DFT results

crystal; space group; method; volume [Å³ per atom]
YRhTiO5; P4/nmm; DFT (r2SCAN); 12.2